Calculated properties

We ran r²SCAN+D3 on gadolinium aluminate perovskite in Pnma (remark: in its own antiferromagnetic order) and found that its total magnetic moment is 0.00 μB per formula unit.

When Ru2IrO5 in Pmn2_1 is calculated with r²SCAN, the net magnetic moment is 0.00 μB per formula unit.

When ThCoP in I41md is calculated with r²SCAN, the total magnetic moment is 0.00 μB per formula unit.

When Nb14WMn in P4/mmm is calculated with r²SCAN, the magnetic moment is 0.00 μB/formula unit.

When CrTiF5 in C2/c is calculated with r²SCAN, the magnetic moment per formula unit is 0.00 μB.

We ran r²SCAN+U on PbMnF6 in R-3 and found that its magnetic moment per formula unit is 0.00 μB.

When PdInTeO6 in P4_2nm is calculated with r²SCAN, the net magnetic moment is 1.00 μB per formula unit.

When Tl4La3PuS8 in R-3m is calculated with r²SCAN+rVV10, the magnetic moment is 0.00 μB per formula unit.